Within r2SCAN+rVV10, KScTeSe (space group R3m) is found to have a vibrational free energy (50 K) of 24 meV/atom, a vibrational free energy (100 K) of 19 meV/atom, a vibrational free energy (200 K) of -4 meV/atom, a vibrational free energy (298 K) of -38 meV/atom, a vibrational free energy (600 K) of -188 meV/atom and a vibrational free energy (1000 K) of -445 meV/atom.

The (001) surface of NaBi2FeO6 (space group P21) was studied in r2SCAN+U, where its surface energy equals 0.64 J/m2.

Within r2SCAN + spin-orbit coupling, electron carriers in LaAsTe (space group Pnma, orthorhombic) (remark: The undoped crystal's own electrons and holes change the coefficient by 10 μV/K or more up to 10¹⁸ per cm³ at 300 K, up to 10¹⁹ at 600 K and up to 10²⁰ at 900 K, and the second set's often at heavier doping and lower temperature too. Those values hang on the gap, and on giving electrons and holes the same relaxation time. r2SCAN usually makes a gap too narrow. HSE06 gives these bands a gap of 0.39 eV) is found to have a highest power factor over relaxation time (with a coefficient of at least 100 microvolt per K, 300 K) of 3.6 ×10¹⁰ W/(m K² s) and a highest power factor over relaxation time (with a coefficient of at least 100 microvolt per K, 600 K) of 15 ×10¹⁰ W/(m K² s).

Rb$_{2}$ZnGeSe$_{4}$ (space group I$\bar{4}$2m, tetragonal) was studied in r2SCAN+rVV10, where its nearest neighbours (Ge–Se) equals 2.38 Å, its nearest neighbours (Zn–Se) equals 2.50 Å and its nearest neighbours (Rb–Rb) equals 3.29 Å.

Within r²SCAN, Sr$_{2}$Zn$_{2}$SiN$_{4}$ (space group P$\bar{1}$, triclinic) is found to have a density of 4.76 g/cm³, an energy above competing phases of 143 meV/atom and a cohesive energy of 4.09 eV/atom.

Within r²SCAN, Ta2Nb2C3As2 (space group P63/mmc) is found to have a formation energy of -0.52 eV/atom.

Na$_{2}$YIO$_{6}$ (space group P2$_{1}$/c, monoclinic) was studied in r²SCAN, where its distance to the next valence band equals 0.00 eV.

AmTc$_{2}$O$_{8}$ (space group P$\bar{3}$m1, trigonal) was studied in r2SCAN+rVV10, where its formation energy equals -1.93 eV/atom.

Within r2SCAN+rVV10, the MnCd$_{12}$As$_{23}$(100) surface (space group P1, triclinic) (remark: may be polar) is found to have a surface energy of 0.62 J/m2.

Sr$_{3}$Mg$_{2}$Sb$_{4}$ (space group C2/m, monoclinic) was studied in r2SCAN+rVV10, where its lowest plasma frequency of any direction equals 0.39 eV, its highest plasma frequency of any direction equals 1.39 eV, its plasma frequency along a equals 0.61 eV, its plasma frequency along b equals 1.11 eV, its plasma frequency along c equals 1.38 eV and its root-mean-square Fermi velocity equals 3.51 10⁵ m/s.

Within r2SCAN+rVV10, P4$_{2}$/mnm ZnF$_{2}$ (110) deposited on P4$_{2}$/mnm Bi$_{2}$MgO$_{6}$ (110), lattice match 2 is found to have a work of separation of 1.83 J/m², a shortest distance across of 1.93 Å and an interface dipole of 0.121 eV.

Within r2SCAN+rVV10, SnGe$_{3}$Se$_{2}$STe (space group Pm, monoclinic) is found to have a hole mass (harmonic mean over directions) of 0.617 m_e, a highest zone-centre vibration of the computed cell of 279.4 cm⁻¹ and an energy of mixing from SnGe3Se3Te and SnGe3S3Te in the Pm structure of 3.314 meV/atom.

Within PBEsol, Ba$_{4}$AsP$_{11}$ (space group P1, triclinic) is found to have a static dielectric constant of 17.8.

Within r2SCAN+rVV10, CuMnVSe4 (space group Imma) is found to have a formation energy of -0.73 eV/atom.

Within r²SCAN, the MnFeGe(100) surface (space group Pmmn, orthorhombic) (terminated by a half-occupied layer of MnFeGe over MnFeGe) is found to have an outer atoms move out from slab middle (Mn) of -0.29 Å, an outer atoms move out from slab middle (Fe) of -0.19 Å and an outer atoms move out from slab middle (Ge) of 0.14 Å.

TmTa$_{5}$B$_{12}$ (space group P6/mmm, hexagonal) was studied in anisotropic Eliashberg theory in r2SCAN, where its superconducting temperature by anisotropic Eliashberg theory in r2SCAN equals 2.8 K.

Within r2SCAN+rVV10, Fd$\bar{3}$m Si (110) deposited on P2$_{1}$3 OsSi (110) is found to have a work of separation of 3.12 J/m², a shortest distance across of 2.27 Å and an interface dipole of -0.453 eV.

Within r2SCAN+rVV10 with HSE06 band edges, Pm$\bar{3}$m SrTiO$_{3}$ (110) on top of F$\bar{4}$3m SiC (110) is found to have a valence offset (film less substrate) of -2.21 eV and a conduction offset (film less substrate) of -1.10 eV.

Within AM05, Hf$_{4}$NbMoC$_{4}$N$_{2}$ (space group C2, monoclinic) is found to have a density of states within about 0.4 eV of the Fermi level of 0.364 states/eV per atom.

CuV$_{2}$S$_{4}$ (space group F$\bar{4}$3m, cubic) was studied in r2SCAN + spin-orbit coupling, where its orbital moments (spins along a, V) equals -0.022 μB.

A Pd self-interstitial ($\mathrm{Pd_{i}}$) in palladous sulfate (space group C2/c, monoclinic) (growth conditions giving the lowest defect formation energy) was studied in r2SCAN with HSE06 band edges, where its formation energy with Fermi level in mid gap equals 1.84 eV.

Within r2SCAN+rVV10, I4/mmm Tb$_{2}$O$_{2}$Te (101) deposited on P$\bar{4}$2$_{1}$m BaSe$_{3}$ (100) is found to have a work of separation of 0.454 J/m², a shortest distance across of 2.88 Å and an interface dipole of -1.35 eV.

ScAuSi (space group P21/m) was studied in HSE06, where its theoretical band gap with spin-orbit coupling equals 0.00 eV.

Mg$_{4}$Ru$_{5}$P$_{2}$ (space group Pbam, orthorhombic) was studied in r²SCAN, where its nearest neighbours (Ru–P) equals 2.27 Å and its nearest neighbours (Mg–Ru) equals 2.71 Å.

antifluorite Rb2O (space group Fm-3m) was studied in r2SCAN+rVV10, where its density equals 4.14 g/cm³, its energy above competing phases equals -153 meV/atom and its cohesive energy equals 2.63 eV/atom. Experimentally, it has a density of 4 g/cm³ and a cohesive energy of 2.58 eV per atom (heats of formation).

D023 hafnium trialuminide (space group I4/mmm, tetragonal) was studied in vdW-DF2, where its volume equals 17.7 Å³/atom.

Within MEAM (force field), MnFe3 (space group Pm-3m) is found to have a transverse speed of sound in a polycrystal of 2.445 km/s and an elastic Debye temperature of 359.4 K.

Within rev-vdW-DF2, Na$_{2}$La$_{2}$AsCl$_{5}$ (space group I4/mmm, tetragonal) is found to have a formation energy of -1.93 eV/atom.

Within r2SCAN+rVV10, Fm-3m PbSe(111) on R-3m Bi2Te3(0001) is found to have a work of separation of 0.342 J/m², a shortest distance across of 3.47 Å and an interface dipole of -0.189 eV.

TiV$_{7}$O$_{16}$ (space group P1, triclinic) was studied in PBEsol, where its volume equals 10.0 Å³/atom.

Sc2Ru3Ga (space group R-3m) was studied in r²SCAN, where its shear modulus equals 53.1 GPa, its Young's modulus equals 144 GPa, its Poisson ratio equals 0.36, its density equals 7.81 g/cm³, its hydrostatic bulk modulus equals 166 GPa and its universal anisotropy index equals 0.89.

LiHgI$_{3}$ (space group Cmc2$_{1}$, orthorhombic) was studied in r2SCAN+rVV10, where its gap slope with pressure equals -79.4 meV/GPa, its theoretical gap slope with log volume equals 1.15 eV, its theoretical least direct gap slope with log volume equals 1.15 eV and its hydrostatic bulk modulus equals 14.5 GPa.